Compound, Space group, Case, Theory, Remark, Formation energy [eV/atom], observed
Li3GeO, P4/mmm, -, r2SCAN, -, -1.08, -
PdAgSn2, P-3m1, -, r2SCAN, -, -0.21, -
AgCuSi, P63/mmc, -, PBE, doubtful: it includes the strain energy of another functional's geometry, 0.21, -
elpasolite Cs2LiCeBr6, -, -, r²SCAN+rVV10, -, -2.08, -
rhombohedral Au1 O2 Y1, "R-3m, no. 166", -, r²SCANh, -, -2.46, -
orthorhombic C1 Cu1 Li1 N2, "Cmme, no. 67", -, r2SCAN, -, -0.25, -
Pd2CuH3, R3m, -, r2SCAN, -, -0.02, -
NbCo2Al, P4/mmm, -, LDA, -, -0.40, -
Ir2Pt6B, I4/mmm, -, PBE, -, 0.05, -
monoclinic F5 Li1 Mg2, "Cc, no. 9", -, r2SCAN, -, -3.64, -
LaAuSb2, P4/nmm, -, r2SCAN, -, -0.87, -
orthorhombic cobalt(III) bromide, "Cmc2_1, no. 36", -, r2SCAN, -, -0.45, -
monoclinic F6 Lu1 Rb2 Tl1, "P2_1/c, no. 14", -, HSE06, -, -3.19, -
tetragonal Os2 Sc1 Si2, "I4/mmm, no. 139", -, r²SCAN+rVV10, -, -0.65, -
rock-salt CsH, Fm-3m, -, r2SCAN, -, -0.26, formation enthalpy -50 kJ/mol (cubic)
rhombohedral Al1 In1 O3, "R32, no. 155", -, MS2, doubtful: it includes the strain energy of another functional's geometry, -2.28, -
rhombohedral C1 Si3, "R3m, no. 160", -, PET-MAD-S 1.6 (machine-learned potential), -, 0.27, -
BaAl2Te4, P4/nbm, -, r²SCAN+rVV10, -, -1.06, -
Mg2AuP2, R-3m, -, r2SCAN, -, -0.24, -
cubic Ge1 Mg1 Ni1 Zn1, "F-43m, no. 216", -, r2SCAN, -, 0.03, -
galena (lead(II) sulfide), "Fm-3m, no. 225", Pmmn before relaxation, PET-OMAD-S (machine-learned potential), -, -0.55, "formation enthalpy -23.5 kcal/mol, or -0.51 eV/atom (298 K)"
orthorhombic Cs6 Li1 O2, "Cmmm, no. 65", -, r2SCAN, -, -0.84, -
tetragonal Ga2 In1 N3, "I-4m2, no. 119", -, PBEsol, -, -0.38, -
cubic Cu7 Pd1, "Im-3m, no. 229", -, PBE, -, 0.00, -